Simulation summary

VTaGeC [P6_3mc]
functional: DFT (r2SCAN)
CIE L*: 75
a*: -2
yellowness (b*): -2
chroma (C*ab): 3

Al2Zr8C3N3 [P-3m1]
functional: DFT (r2SCAN)
CIE L*: 80
a*: -2
yellowness (b*): 8
chroma (C*ab): 9

PtCo2Te6 [P-31m]
functional: r2SCAN+rVV10
CIE L*: 79
a*: -4
yellowness (b*): 2
chroma (C*ab): 4

Sn4AuRh3Ba2 [P-4m2]
functional: DFT (r2SCAN)
CIE L*: 79
a*: 2
yellowness (b*): 13
chroma (C*ab): 13